Simulation summary

crystal & symmetry & case & functional & result \\
\hline
trigonal Li2MgO2 & P-3m1, trigonal & - & a thermal average over PBEsol's bands (fitted to HSE06's) & n-type conductivity effective mass from HSE06 bands 0.540 mₑ \\
Sb3Se4 & - & neutral Se vacancy (6-fold site) in a sheet, 28-atom cell, Sb-rich & DFT (PBEsol) & defect formation enthalpy ΔHf -0.4 eV \\
CaFeOSe & Pnma & - & DFT (r2SCAN) & modulus of elasticity in shear 30.7 GPa; elastic modulus (E) 79.6 GPa; Poisson ratio 0.29; mass per unit volume 4.22 g/cc; incompressibility K 63.6 GPa; universal anisotropy index (5G_V/GR + KV/KR − 6) 0.83 \\
tetragonal SnTe3 & P4/mmm, tetragonal & - & hybrid DFT (HSE06) & calculated band gap 0.0 eV \\